Calculated properties

Task: estimate the mBEEF result for SnHgAs2 (space group I-42d, No. 122).
Answer: unit cell volume (16 atoms) 454.2 Å³

Q: What does r2SCAN give for WTaKSi4N8 (space group Pmc2_1, No. 26)?
A: The volume of the unit cell is 355.2 Å³ and the number of atoms in the cell is 30.